Mn2Ga2Sn (P-3m1) by DFT-r2SCAN (remark: another spin order may be lower) → net moment 4.96 μB/formula unit
Li3Ag2Al5S10 (Pna21) by r2SCANh → net moment per formula unit 0.00 μB
CeOs3B2 (P6/mmm) by DFT-r2SCAN → total magnetic moment 0.00 μB per formula unit
K3Ti8O8N4 (P-3m1) by DFT-r2SCAN → net moment 0.00 μB/formula unit
CsTaSeF4 (P4/m) by r2SCAN+rVV10 → total magnetic moment 0.00 μB/formula unit
CsRbH2 (R-3m) by r2SCAN+rVV10 → magnetic moment 0.00 μB per formula unit
Ni3S2 (R32) by revPBE+D3 (remark: D3 may have made this false) → net moment 0.00 μB per formula unit
CsAuSc2S4 (P-3m1) by DFT-r2SCAN → total magnetic moment 0.00 μB per formula unit
SrNi2Bi2O8 (R-3) by DFT-r2SCAN → magnetic moment 0.00 μB per formula unit
Cd2Pt3O8 (C2/m) by DFT-r2SCAN → magnetic moment 0.00 μB/formula unit
Ca4RuN4 (P-1) by DFT-r2SCAN → net magnetic moment per formula unit 0.00 μB
HfPt6Sn (R-3m) by DFT-r2SCAN → net moment per formula unit 0.00 μB